Within DFT-r2SCAN, Sr3TiTaO7 in No. 107 is found to have a unit cell volume of 325.0 Å³ and a number of formula units Z of 2.